Computed values

With PBEsol+DMFT, we obtain for VRh (P4/mmm) an electronic heat capacity coefficient γ of 7.272 mJ/(mol K²). Calculations on NiCu (P3̄m1, trigonal) (periodic 4/4 multilayer) with PBEsol+DMFT yield an electronic heat capacity coefficient γ of 21.78 mJ/(mol K²). Calculations on B2 AlNi with PBEsol+DMFT yield an electronic heat capacity coefficient γ of 2.002 mJ/(mol K²). Calculations on ZrTiN₂ (P6̄m2, hexagonal) with PBEsol+DMFT yield an electronic heat capacity coefficient γ of 3.140 mJ/(mol K²).